Computed values

[r²SCAN+rVV10] amorphous As₁₆In₈Te₇₆ (remark: a learned potential made the glass; this method failed its lab check; its conductivities tend to be low): κ at 300 K in the Allen-Feldman model = 0.127 W/(m K), thermal diffusivity D at T = 300 K = 0.111 mm²/s
[r²SCAN+rVV10] amorphous Ge5Te76Se19 (remark: a learned potential made the glass; this method failed its lab check; its conductivities tend to be low): κ at 300 K in the Allen-Feldman model = 0.138 W/(m K), thermal diffusivity D at T = 300 K = 0.120 mm²/s
[r²SCAN+rVV10] amorphous Nb48Hf30Ta14Ti8 oxide (remark: a learned potential made the glass; this method failed its lab check; its conductivities tend to be low): κ at 300 K in the Allen-Feldman model = 0.714 W/(m K), thermal diffusivity D at T = 300 K = 0.323 mm²/s
[r²SCAN+rVV10] amorphous Si₀.₄Y₀.₃₂Al₀.₂₈O₁.₃₈₉N₀.₂₀₈ (remark: a learned potential made the glass; this method failed its lab check; its conductivities tend to be low): κ at 300 K in the Allen-Feldman model = 0.875 W/(m K), thermal diffusivity D at T = 300 K = 0.408 mm²/s